Computed values

Formula; Symmetry; Case; Theory; Remark; Result
cubic rubidium selenide; -; -; WC; doubtful; hole effective mass (harmonic mean over directions) 2.432 m_0
Sr2BiTaO6; R-3; -; LAK; -; hole effective mass (harmonic mean over directions) 0.518 m_0
CdHgSnTe4; I-4; -; GLLB-SC; -; hole effective mass (harmonic mean over directions) 0.114 m_0
akimotoite (magnesium metasilicate); -; under 12 GPa pressure; DFT-PBE; doubtful; hole effective mass (harmonic mean over directions) 2.334 m_0
Nb2S5; Pbam; -; DFT-PBEsol; doubtful; hole effective mass (harmonic mean over directions) 0.645 m_0
InGa5N6; Cm; under uniaxial strain of +2% in the [001] direction; DFT-r2SCAN; -; "hole effective mass (harmonic mean over directions) 0.445 m_0; E_strain 4.651 meV/atom; uniaxial stress (tension positive) 6.334 GPa"
T2-MgAl2C2; P-3m1; +2% uniaxial strain along [11-20]; mBJ; doubtful; hole effective mass (harmonic mean over directions) 0.652 m_0
InAlP2; P3m1; -4.5% biaxial strain in the (0001) plane, other dimensions held; DFT-PBE; -; "hole effective mass (harmonic mean over directions) 0.319 m_0; E_strain 56.34 meV/atom; mean in-plane stress (negative in compression) -9.331 GPa"
defect chalcopyrite HgAl2Te4; -; -; DFT (LDA); -; hole effective mass (harmonic mean over directions) 0.230 m_0
wurtzite AlN; P63mc; -0.75% biaxial strain in the (0001) plane; DFT-PBEsol; -; "hole effective mass (harmonic mean over directions) 0.666 m_0; E_strain 1.763 meV/atom; mean in-plane stress (negative in compression) -3.513 GPa"
ScYN2; P4/nmm; -; SCAN; -; hole effective mass (harmonic mean over directions) 0.371 m_0
ordered In0.5Al0.5N; R3m; +1.6% equibiaxial strain in (0001); WC; -; hole effective mass (harmonic mean over directions) 0.319 m_0